Computed values

Calculations on V_O in monoclinic Ca5ZnO6 (C2/m, No. 12) (Wyckoff 8j, (x, y, z) = (0.24, 0.34, 0.75), defect E_f minimized over growth conditions) with r2SCAN with HSE06 band edges (remark: further charges may be stable) yield a formation energy with Fermi level at valence band top (charge +2) of -3.33 eV, a formation energy with Fermi level at valence band top (charge +1) of -0.48 eV and a formation energy with Fermi level at valence band top (charge 0) of 2.84 eV.